Computed values

* Ga2AlN3 in P3m1: DFT (r2SCAN) density 5.22 g/cm³, energy above competing phases 19 meV/atom, cohesive energy 4.90 eV/atom
* Mo$_{4}$Nb in I4/m, tetragonal: DFT (r2SCAN) volume 16.1 Å³/atom